Computed values

1. half-Heusler ZrCoSb (space group F$\bar{4}$3m, No. 216): r2SCAN ΔE(VB1–VB2) 0.00 eV